Calculated properties

* Bi4GeSe7 (P-3m1), holes: r²SCAN with spin–orbit coupling (remark: The undoped crystal's own electrons and holes change the coefficient by 10 μV/K or more up to 10¹⁸ per cm³ at 300 K, up to 10¹⁹ at 600 K and up to 10²⁰ at 900 K, and the second set's often at heavier doping and lower temperature too. Those values, of which some even have their sign reversed, hang on the gap, and on giving electrons and holes the same relaxation time. r2SCAN usually makes a gap too narrow. HSE06 gives these bands a gap of 0.23 eV) Seebeck coefficient at 600 K (doping 1e+19 per cm³) 215 μV/K, Seebeck coefficient at 600 K (doping 1e+20 per cm³) 225 μV/K, Seebeck coefficient at 600 K (doping 1e+21 per cm³) 88 μV/K
* Sc3Zr (P4/mmm): DFT-r2SCAN volume 24.5 Å³/atom
* CaFe2Ni3 (P6/mmm): DFT-r2SCAN site moments (Ca) -0.09 μB, site moments (Fe) 3.00 μB, site moments (Ni) 0.75 μB
* ErNiAl2 (Cmcm): DFT-r2SCAN elastic constant (C11) 190 GPa, elastic constant (C12) 66.2 GPa, elastic constant (C13) 90.0 GPa, elastic constant (C22) 151 GPa, elastic constant (C23) 53.2 GPa, elastic constant (C33) 175 GPa
* Rh2VTe6 (C2/m): r²SCAN+rVV10 plasma frequency 1.58 eV, rms Fermi velocity 2.50 ×10⁵ m/s, resistivity times mean free path 55.5 ×10⁻¹⁶ Ω m², lowest plasma frequency 1.43 eV, highest plasma frequency 1.72 eV, resistivity times mean free path along best axis 52.2 ×10⁻¹⁶ Ω m²
* C26H26Cd2N4O10 (P-1): r²SCAN+rVV10 electron mass (at 18° from [110]) 33 m_e, electron mass (at 23° from [1−10]) 42 m_e
* SnSiO3 (R-3): DFT-r2SCAN computed least direct gap 3.59 eV
* ZrSnS2Se2 (Imm2): DFT-PBEsol volume 24.6 Å³/atom
* TaW3 (Immm): DFT-r2SCAN plasma energy 6.6 eV, root mean square Fermi speed 0.91 ×10⁶ m/s, states of both spins at Fermi level 0.33 per eV per atom, electron phonon coupling lambda 0.16, transport electron phonon coupling 0.17, phonon energy below which half of the transport coupling lies 20 meV
* MgBe3Te4 (I-42m): DFT-r2SCAN density 4.63 g/cm³, energy above competing phases 49 meV/atom, cohesive energy 3.34 eV/atom
* Ba3Hf2TiO9 (01-11) surface (P-3m1), outermost layer Hf2TiO6, subsurface Ba3O3, from the bulk band edges: DFT-r2SCAN surface ionization energy 6.25 eV
* CoIrGaAl (F-43m): DFT-r2SCAN largest spin moment within a sphere 1.09 μB
* CsPb(CO3)F (10-10) surface (P-6m2), outermost layer Cs, subsurface 2 O, from the bulk band edges: DFT-HSE06 surface electron affinity -0.55 eV
* MoRh (P4/mmm): LDA (VWN) density of states within about 0.2 eV of the Fermi level 0.528 states/eV per atom, mean Fermi velocity 7.176 10⁵ m/s
* CuInAl4S8 (R3m): DFT-r2SCAN rms displacement along one axis at 298 K (Cu) 0.106 Å, rms displacement along one axis at 298 K (In) 0.090 Å, rms displacement along one axis at 298 K (Al) 0.088 Å, rms displacement along one axis at 298 K (S) 0.081 Å
* CuInS2 (Pnma): DFT-r2SCAN bulk over shear modulus 2.58, longitudinal sound speed 4.77 km/s, transverse sound speed 2.41 km/s, mean sound speed 2.70 km/s, Debye temperature 299 K, minimum lattice thermal conductivity 0.74 W/(m K) [experimental value: CuInS2 (chalcopyrite, I-42d): Debye temperature 273 K (low-temperature limit, T to 0 K)]